Task: estimate the PET-OMAD-S (machine-learned potential) result for magnesium telluride (space group P63/mmc, no. 194).
Answer: unit-cell volume 125.2 Å³ and number of atoms in the cell 4

Task: estimate the r²SCAN+rVV10 result for IrSe5Y6 (space group C2/m, no. 12).
Answer: unit-cell volume 583.9 Å³ and number of formula units Z 2

Task: estimate the r²SCAN+rVV10 result for Sn2In2STe4 (space group P-3m1).
Answer: unit-cell volume 269.9 Å³ and number of formula units Z 1

Q: What does r²SCAN+rVV10 give for CuPuO2(OH)4·2H2O (space group P1, no. 1)?
A: The unit-cell volume (18 atoms) is 149.6 Å³.

Q: What does GGA-PBE give for F6VZr (space group Fm-3m, no. 225)?
A: The unit-cell volume (Z = 4) is 548.5 Å³.

Task: estimate the GGA-PBEsol result for InO3Sb (space group R3m, no. 160).
Answer: unit-cell volume (hexagonal axes, 15 atoms) 235.5 Å³

Q: What does SevenNet-0 (machine-learned potential) give for HfO8Si2Sn (space group I-4m2, no. 119)?
A: The unit-cell volume (Z = 2) is 265.5 Å³.

Task: estimate the MACE-MPA-0 (machine-learned potential) result for HfO3Zn (space group R3c, no. 161) (remark: doubtful).
Answer: unit-cell volume (hexagonal axes) 361.9 Å³ and number of formula units Z 6